DFT results

Q: What does r²SCAN give for Ca2NbO4 (Cmmm)?
A: The unit-cell volume (Z = 4) is 410.2 Å³ and the volume per atom is 14.65 Å³.

Task: estimate the r²SCAN result for tetragonal Mn2N (P4_2/mnm).
Answer: volume of the unit cell (Z = 2) 68.28 Å³ and volume per atom 11.38 Å³

Q: What does BLYP give for NbIr5 (P2/m)?
A: The unit cell volume (Z = 1) is 93.92 Å³.

Q: What does rev-vdW-DF2 give for rock-salt ScN (Fm-3m)?
A: The volume of the conventional unit cell is 90.66 Å³ and the number of formula units Z is 4.

Task: estimate the r2SCAN+U result for monoclinic Na2SrCoP2O8 (P2_1/c).
Answer: conventional cell volume (56 atoms) 652.4 Å³

Q: What does r2SCAN+rVV10 give for tetragonal MnAsO4 (I4_1md)?
A: The unit cell volume (24 atoms) is 232.8 Å³.

Q: What does GGA-PBEsol give for tetragonal V4BaO6 (P4/mmm)?
A: The unit cell volume (11 atoms) is 118.0 Å³.

Q: What does r2SCAN+rVV10 give for tetragonal WHf4C4N (I4/m)?
A: The cell volume V is 235.2 Å³ and the number of atoms in the cell is 20.